DFT results

Q: What does r2SCAN give for tetragonal Mn2TiSi (space group P4/mmm, #123)?
A: The unscreened plasma energy of free electrons is 4.14 eV, the least unscreened plasma energy over polarisations is 3.30 eV, the lowest plasmon is 19.41 eV, the sunlight absorbed by an opaque piece is 45 %, the daylight through a 10 nm film is 20 % and the width of hyperbolic range is 0.00 eV.

Q: What does r²SCAN with HSE06 band edges give for the point defect H_i in beta-CdP2 (space group P4_32_12, #96) (at the defect's most favorable μ limit)?
A: The formation energy with Fermi level at valence band top (charge +1) is 0.41 eV, the formation energy with Fermi level at valence band top (charge 0) is 2.43 eV and the formation energy with Fermi level at valence band top (charge -1) is 3.30 eV.

Task: estimate the LDA result for rutile MgF2 (shear strain of +1.5% between the [001] and [110] directions).
Answer: energy relative to the unstrained cell 0.439 meV/atom and shear stress 0.824 GPa

Q: What does revPBE+D3 give for cubic NiCr2O4 (space group Fd-3m, #227) (remark: D3 may have made this false)?
A: The formation energy is -1.51 eV per atom.
In experiments on NiCr2O4 (Fd-3m), the formation enthalpy is -1375.7 kJ/mol (cubic, 298 K).

Task: estimate the HSE06 result for monoclinic MgFeAs2O7 (space group P2_1/c, #14).
Answer: sizes of the largest moments within atomic spheres (Fe) 3.37 μB

Q: What does r2SCAN give for orthorhombic Ba2CuF6 (space group Cmce, #64)?
A: The electron density of states mass is 13 m_e, the effective density of conduction states at 300 K is 1.2e+21 per cm³, the distance to the next conduction band of its spin is 0.00 eV, the distance to the conduction bottom of the other spin is 3.44 eV, the hole mass is 8.0 m_e and the hole density of states mass is 8.7 m_e.

Q: What does r2SCAN give for monoclinic Ba2GdZrO6 (space group C2/m, #12)?
A: The magnetisation is 0.44 T and the spin polarisation at Fermi level is 100 %.

Task: estimate the HSE06 result for the point defect Cu_i in glassy O0.5714Al0.2857Mg0.1429 (average over sites) (remark: this method failed its lab check; a learned potential made the glass; only 3 of 6 sites gave a value).
Answer: effective correlation energy U (charge +2) 2.34 eV

Task: estimate the r2SCAN result for PuH2CP2O6 (space group C2/m).
Answer: rms displacement at 298 K (O, a) 0.102 Å, rms displacement at 298 K (O, b) 0.099 Å and rms displacement at 298 K (O, c) 0.098 Å

Q: What does HSE06 + spin-orbit coupling give for orthorhombic BaCaMgSb2 (space group Cmc2_1, #36)?
A: The undoped conductivity over relaxation time (a, 300 K) is 6.4e-06 ×10¹⁸ per Ω m s, the undoped conductivity over relaxation time (a, 600 K) is 0.0088 ×10¹⁸ per Ω m s, the undoped conductivity over relaxation time (a, 900 K) is 0.13 ×10¹⁸ per Ω m s, the undoped conductivity over relaxation time (b, 300 K) is 2.1e-06 ×10¹⁸ per Ω m s, the undoped conductivity over relaxation time (b, 600 K) is 0.0028 ×10¹⁸ per Ω m s and the undoped conductivity over relaxation time (b, 900 K) is 0.039 ×10¹⁸ per Ω m s.

Task: estimate the r2SCAN result for rhombohedral Ca2Pd3Zn (space group R-3m, #166).
Answer: interband ε2 (3 eV) 9.8 and interband ε2 (5 eV) 5.2

Task: estimate the MACE-MPA-0 (machine-learned potential) result for tetragonal MgNi2B2 (space group I4/mmm, #139).
Answer: lowest optical phonon at the zone centre (negative if imaginary) 178.4 cm⁻¹